DFT results

orthorhombic Ba5Bi2O2 in Pnma, No. 62, (010) facet by r²SCAN => surface ionization potential 1.99 eV
rhombohedral La3ScO6 in R-3, No. 148, (21-34) facet by r²SCAN => surface ionization potential 4.29 eV
tetragonal YScN2 in I41/amd, No. 141, (001) facet, 11.6 Å film by TASK => surface ionization potential 2.83 eV
monoclinic ZrSnO4 in P2/c, No. 13, (11-1) facet by r2SCAN+rVV10 => surface ionization potential 7.22 eV